| Formula | Space group | Functional | Result |
|---|---|---|---|
| O'3-sodium nickel oxide | - | r²SCAN+U | volume of the conventional unit cell 78.64 Å³; number of formula units Z 2 |
| strontium pyrovanadate (Sr$_{2}$V$_{2}$O$_{7}$) | C2/m, no. 12 | PET-MAD-S 1.6 (machine-learned potential) | conventional cell volume 361.7 Å³; number of atoms in the cell 22 |
| indium gallium aluminum antimonide InGa$_{2}$AlSb$_{4}$ | R3m, no. 160 | r²SCAN+D3(BJ) | volume of the conventional unit cell (hexagonal axes) 722.5 Å³; number of atoms in the cell 24; volume per atom 30.10 Å³ |
| Tb4NiSb | P4/mcc | DFT (PBE) | volume of the unit cell (12 atoms) 323.2 Å³ |
| ZnBeS2 | P-4m2 | HSE06 hybrid DFT | unit cell volume 67.96 Å³; number of atoms in the cell 4 |
| aluminum arsenate (AlAsO$_{4}$) | P2$_{1}$, no. 4 | SevenNet-l3i5 (machine-learned potential) | cell volume (Z = 2) 209.0 Å³ |
| titanium niobium germanide TiNbGe$_{4}$ | F222, no. 22 | r2SCAN meta-GGA | conventional cell volume 384.4 Å³; number of formula units Z 4 |
| Ni2Pt8RuIrSi8 | Pm | DFT (PBEsol) | cell volume V 282.3 Å³; number of atoms in the cell 20 |
| indium scandium oxide In$_{3}$ScO$_{6}$ | R32, no. 155 | MACE-MPA-0 (machine-learned potential) | volume of the unit cell (hexagonal axes, Z = 6) 776.5 Å³; volume per atom 12.94 Å³ |
| thallium magnesium bromide Tl$_{5}$Mg$_{3}$Br$_{12}$ | P$\bar{6}$2m, no. 189 | r²SCAN+rVV10 | unit cell volume 596.2 Å³; number of formula units Z 1 |
| yttrium iridium platinum germanide Y$_{2}$IrPt$_{3}$Ge$_{4}$ | P$\bar{4}$m2, no. 115 | r2SCAN meta-GGA | cell volume V 180.8 Å³; number of formula units Z 1 |
| CdZnGe$_{4}$O$_{10}$ | Amm2, no. 38 | r2SCAN meta-GGA | unit cell volume 362.0 Å³; number of atoms in the cell 32 |
| intermetallic Y$_{4}$Ag$_{3}$In | R$\bar{3}$m, no. 166 | r2SCAN meta-GGA | conventional cell volume (hexagonal axes, Z = 3) 589.9 Å³ |
| BaAgCuSe2 | Cmme | r²SCAN+SOC | volume of the conventional unit cell 489.1 Å³; number of formula units Z 4 |
| SnSSe | Cm | rev-vdW-DF2 | unit-cell volume (Z = 8) 603.3 Å³ |
| wurtzite indium arsenide | P6$_{3}$mc, no. 186 | DFT (PBEsol) | cell volume V (Z = 2) 112.9 Å³ |
| SnSiO4 | F-43m | PW91 | conventional cell volume (24 atoms) 546.7 Å³; volume per atom 22.78 Å³ |
| InAl$_{2}$SbAs$_{2}$ | I$\bar{4}$m2, no. 119 | DFT (PBE) | conventional cell volume 330.8 Å³; number of formula units Z 2 |
| intermetallic Ti$_{8}$Pt | I4/mmm, no. 139 | r2SCAN meta-GGA | cell volume V 298.6 Å³; number of formula units Z 2; volume per atom 16.59 Å³ |
| cesium dysprosium cadmium selenide CsDyCdSe$_{3}$ | Cmcm, no. 63 | AM05 | volume of the conventional unit cell 755.5 Å³; number of atoms in the cell 24 |
| intermetallic BaMgAg | P4/nmm, no. 129 | r2SCAN meta-GGA | conventional cell volume 190.6 Å³; number of atoms in the cell 6; volume per atom 31.76 Å³ |
| molybdenum zirconium nitride MoZrN$_{2}$ | P$\bar{6}$m2, no. 187 | DFT (PBE) | volume of the conventional unit cell 44.62 Å³; number of atoms in the cell 4 |
| Cd$_{3}$HgS$_{3}$Se | Cm, no. 8 | MACE-MPA-0 (machine-learned potential) | volume of the unit cell 439.2 Å³; number of formula units Z 2; volume per atom 27.45 Å³ |
| intermetallic La$_{2}$Ir$_{2}$Ni | Immm, no. 71 | DFT (PBEsol) | volume of the unit cell (10 atoms) 203.5 Å³; volume per atom 20.35 Å³ |